ordered Mg₀.₂₅Zn₀.₂₅Hg₀.₅S₀.₂₅Te₀.₇₅ [Amm2] by PET-MAD-S 1.6 (machine-learned potential) → polycrystalline transverse sound velocity 1.559 km s⁻¹, elastic-constant Debye temperature TD 166.4 K